Simulation summary

formula, space group, method, remark, result
ordered AgI0.75Br0.25, I-42m, r2SCAN, -, conventional cell volume 547.7 Å³; number of atoms in the cell 16
LuSeH, P-6m2, r²SCAN+D4, -, unit cell volume (3 atoms) 45.93 Å³; volume per atom 15.31 Å³
Nb-W compound NbW, P4/nmm, PET-OMat-S (machine-learned potential), -, unit cell volume 68.51 Å³; number of formula units Z 2
calcium manganese oxide CaMnO3, I4/mcm, r²SCAN+U, -, unit cell volume 206.0 Å³; number of atoms in the cell 20
Sr-Mg-Ni compound SrMg2Ni, Cmcm, PBEsol, -, volume of the conventional unit cell (Z = 4) 373.3 Å³
Fe-Rh-Pd compound FeRhPd2, Pmmn, r2SCAN, -, cell volume (Z = 2) 113.3 Å³
ordered Mg0.2Zn0.8O, I4/mmm, MACE-MPA-0 (machine-learned potential), -, cell volume V 201.9 Å³; number of atoms in the cell 20
Rh-Cu-Al compound RhCu2Al2, Cm, PBEsol, -, conventional cell volume 129.0 Å³; number of atoms in the cell 10
La-Zn-Ga compound La3Zn2Ga4, C2/m, SevenNet-0 (machine-learned potential), -, conventional cell volume 432.4 Å³; number of atoms in the cell 18
Sr2GeO4, Ama2, PBEsol, -, conventional cell volume (Z = 4) 428.0 Å³; volume per atom 15.29 Å³
Mo3O, P-31c, PET-OMAD-S (machine-learned potential), -, unit-cell volume (16 atoms) 208.3 Å³
MnFe3B4, Pmm2, r2SCAN, doubtful, cell volume 65.48 Å³; number of formula units Z 1; volume per atom 8.185 Å³